Simulation summary

compound  space group  functional  remark  result
non-crystalline SiO₂-Al₂O₃-Ta₂O₅ (molar ratio 82.4:11.8:5.9)  -  a learned potential  -  mass density 2.776 g cm⁻³; atomic number density 66.351 atoms/nm³; average cation CN 4.107
Bi3 In1 Zn3  P-62m, No. 189  r²SCAN+rVV10  -  ρ 9.35 g cm⁻³; decomposition energy (negative if stable) 210 meV atom⁻¹; cohesive energy 1.99 eV per atom; density of states at the Fermi level 0.40 per eV per atom
Fe1 Pa1 Sn1  F-43m, No. 216  r2SCAN  -  ρ 10.25 g cm⁻³; decomposition energy (negative if stable) 195 meV atom⁻¹; cohesive energy 4.81 eV per atom; density of states at the Fermi level 0.52 per eV per atom
CaTe2O7  Imma  r2SCAN  -  ρ 5.07 g cm⁻³; decomposition energy (negative if stable) 34 meV atom⁻¹; cohesive energy 4.17 eV per atom
Cd1 Cs1 I6 Sc1  P312, No. 149  r2SCAN  -  ρ 3.975 g cm⁻³; avg. NN distance rNN 3.022 Å; cell parameter a 7.597 Å; cell parameter along the c axis 8.791 Å; mean bond length between the I site and its 2 nearest neighbours 2.952 Å
Sb3 Sc4 Te1  Cmmm, No. 65  r²SCAN+rVV10  -  ρ 5.55 g cm⁻³; decomposition energy (negative if stable) 8 meV atom⁻¹; cohesive energy 4.65 eV per atom; density of states at the Fermi level 0.29 per eV per atom
Hg1 Sn1 Te4 Tl2  I-42m, No. 121  r²SCAN+rVV10  -  ρ 7.90 g cm⁻³; decomposition energy (negative if stable) -17 meV atom⁻¹; cohesive energy 2.66 eV per atom
SnMo2O5  C2/c  r²SCAN+rVV10  -  ρ 6.91 g cm⁻³; decomposition energy (negative if stable) 178 meV atom⁻¹; cohesive energy 5.52 eV per atom
Hf1 Zn1  P4/nmm, No. 129  PBEsol  -  ρ 11.54 g cm⁻³; avg. NN distance rNN 2.767 Å; cell parameter a 3.009 Å; cell parameter along the c axis 7.748 Å; mean bond length between the Zn site and its 14 nearest neighbours 2.994 Å
K2PbO3  P63/mcm  r2SCAN  -  ρ 5.70 g cm⁻³; decomposition energy (negative if stable) -60 meV atom⁻¹; cohesive energy 3.58 eV per atom
Al1 Cu48 Sn15  Fmm2, No. 42  r2SCAN  -  ρ 9.05 g cm⁻³; decomposition energy (negative if stable) 30 meV atom⁻¹; cohesive energy 3.72 eV per atom; density of states at the Fermi level 0.26 per eV per atom
Ag2 Ga6 Zn1  C2/m, No. 12  r2SCAN  elastically unstable  ρ 7.28 g cm⁻³